Calculated properties

r²SCAN run on tetragonal Ba2N4TiZr [No. 99] finished: calculated energy gap = 1.19 eV
HSE run on tetragonal GePtZn [No. 129] finished: calculated energy gap = 0.00 eV
r²SCAN run on orthorhombic PdRhZn6 [No. 69] finished: calculated energy gap = 0.00 eV
HSE run on C10H16Br2N2O2S [P-1] finished: calculated energy gap = 4.80 eV